Calculated properties

| compound | space group | method | result | measured |
|---|---|---|---|---|
| RbNaTiO3 | C2/c, No. 15 | r²SCAN+rVV10 | calculated density 3.86 g/cc; ΔE vs. competing phases -20 meV atom⁻¹; cohesive energy Ec 5.28 eV per atom | - |
| Ta3Ni3IrB2 | Amm2 | DFT (PBE) | calculated density 13.96 g/cc; ΔE vs. competing phases 46 meV atom⁻¹; cohesive energy Ec 7.06 eV per atom; total DOS at the Fermi energy 0.42 per eV per atom | - |
| UO | R-3m | r²SCAN+U | calculated density 13.55 g/cc; ΔE vs. competing phases 359 meV atom⁻¹; total DOS at the Fermi energy 0.34 per eV per atom | UO (rock salt, Fm-3m): density 14 g/cm³ (from lattice constant 4.93 A) |
| Li(NH3)Cl | Cmc2_1, No. 36 | r²SCAN+rVV10 | calculated density 1.41 g/cc; ΔE vs. competing phases -20 meV atom⁻¹; cohesive energy Ec 3.43 eV per atom | - |
| Pd3S4Br2 | C2/m | optB86b-vdW | calculated density 5.21 g/cc; ΔE vs. competing phases 31 meV atom⁻¹ | - |
| Nb6RhGa | Pm-3 | DFT (PBE) | calculated density 8.77 g/cc; ΔE vs. competing phases 6 meV atom⁻¹; cohesive energy Ec 6.53 eV per atom; total DOS at the Fermi energy 1.25 per eV per atom | - |
| NO3Br | P212121 | r²SCAN+rVV10 | calculated density 3.09 g/cc; ΔE vs. competing phases 39 meV atom⁻¹; cohesive energy Ec 3.08 eV per atom | - |
| MnCrWO6 | P4_2nm, No. 102 | r²SCAN+U | calculated density 6.75 g/cc | - |